Calculated properties

| formula | symmetry | theory | result |
|---|---|---|---|
| rhombohedral Th2Fe7 | R-3m | r2SCAN | cell volume V (hexagonal axes, Z = 6) 863.5 Å³; volume per atom 15.99 Å³ |
| monoclinic HgCd₂STe₂ | Cm | LDA | cell volume V 355.2 Å³; number of formula units Z 2 |
| monoclinic Hf₂Nb₄B₃C₂ | C2 | PBEsol | cell volume V 286.7 Å³; number of formula units Z 2 |
| tetragonal Cd₅S₃Se₂ | I4̄m2 | PET-OMAD-S (machine-learned potential) | cell volume V 520.9 Å³; number of formula units Z 2; volume per atom 26.05 Å³ |
| hexagonal V₅Si₃ (pentavanadium trisilicide) | P6₃/mcm | r2SCAN | cell volume V 209.9 Å³; number of atoms in the cell 16 |
| rhombohedral GeTaN₃ | R3̄m | r2SCAN | cell volume V (hexagonal axes) 375.9 Å³; number of formula units Z 6 |
| cubic Mg₃Ga₁₀Sn₃P₁₆ | P4̄3n | r2SCAN | cell volume V 1404 Å³; number of formula units Z 2 |
| tetragonal NbCo₄Ru₅ | P4/mmm | PBEsol | cell volume V 125.1 Å³; number of formula units Z 1 |